{"compound": "Ag2CuAsO4", "space_group": "P1", "system": "Mo on Ag's site", "method": "r2SCAN, against HSE06's band edges", "peak emission energy E_em of the defect [eV]": 0.00, "classical capture barrier [eV]": 0.01}